Within r2SCAN meta-GGA, kotulskite (palladium monotelluride) [P63/mmc] is found to have a thermal expansion coefficient along the a axis at room temperature of 13.6 ×10⁻⁶ K⁻¹, a thermal expansion coefficient along the b axis at room temperature of 13.6 ×10⁻⁶ K⁻¹ and a linear thermal expansion coefficient along the c axis at room temperature of 17.7 ×10⁻⁶ K⁻¹.
MgAl2Si6O16 [P1] was studied in r2SCAN meta-GGA, where its average QTAIM charge of Mg equals 1.77 e, its average QTAIM charge of Al equals 2.59 e, its average QTAIM charge of Si equals 3.35 e and its average QTAIM charge of O equals -1.69 e.
MgMo2O4 [Fd-3m] (P = 6 GPa) was studied in PBEsol+DMFT, where its largest local d moment surviving at long times in the paramagnet equals 0.357 Bohr magnetons, its maximum equal-time d-shell moment equals 1.747 Bohr magnetons and its ratio of the quasiparticle effective mass to the band mass equals 1.436.
Sc2W7 [I4/mmm] was studied in r²SCAN+rVV10 (remark: with spin-orbit coupling), where its energy relative to competing phases equals 84 meV per atom.
Within r2SCAN meta-GGA, CaBe2Ge2-type YIr2Si2 is found to have a shear modulus μ of 71 GPa and a Young's modulus of 190 GPa.
Within r2SCAN meta-GGA, a disordered solid solution of RuAl0.5Si0.5 [Pm-3m] is found to have an atomic volume of 13 Å3/atom.
Within r2SCAN meta-GGA, La3AgIn12 [P4/mmm] is found to have an imaginary part of the interband dielectric function at 3 eV of 8.5 and an imaginary part of the interband dielectric function at 5 eV of 5.7.
Within vdW-DF-C09, a neutral Ta vacancy in TaCu3Zn2 [P4/mmm] (pure-element reservoirs, 24-atom supercell) (remark: doubtful: it includes the strain energy of another functional's geometry) is found to have an E_form of 3.0 eV.
The (112) surface of TmCo2B2C [I4/mmm] (B termination above TmCo2C) was studied in r2SCAN meta-GGA, where its half the trace of the surface stress tensor (tensile positive) equals 0.7 N/m.
Within r2SCAN meta-GGA, Mg4InBi [P4/mmm] is found to have a worst-axis resistivity scaling figure of merit ρ_0 × λ of 199 ×10⁻¹⁶ Ω m².
Free holes in BeCdSi2As4 [I-4] was studied in r²SCAN + spin-orbit coupling, where its thermopower at 900 K for a doping level of 1e+18 cm⁻³ equals 672 μV/K, its thermopower at 900 K for a doping level of 1e+19 cm⁻³ equals 476 μV/K, its thermopower at 900 K for a doping level of 1e+20 cm⁻³ equals 290 μV/K and its thermopower at 900 K for a doping level of 1e+21 cm⁻³ equals 143 μV/K.
Within r2SCAN meta-GGA, Ag2Al3 [R-3m] is found to have a principal EFG component V_zz at the Ag site of -3.11 ×10²¹ V/m² and an EFG asymmetry (Ag) of 0.00.
Within r2SCAN meta-GGA, YHfCu4 [P4/mmm] is found to have a closest Hf–Cu contact distance of 2.62 Å, a nearest-neighbour Cu–Cu distance of 2.66 Å and a closest Y–Cu contact distance of 2.89 Å.
Within r2SCAN meta-GGA, Zr2NiSi [Amm2] is found to have a m(Ni) of 0.20 Bohr magnetons.
hedenbergite (CaFeSi2O6) was studied in r²SCAN+U, where its magnetic moment per atom equals 0.0 μB/atom.
Within r2SCAN meta-GGA, V2Co9Ga [P4/mmm] is found to have an average QTAIM charge of V of 1.09 e, an average QTAIM charge of Co of -0.27 e and an average QTAIM charge of Ga of 0.22 e.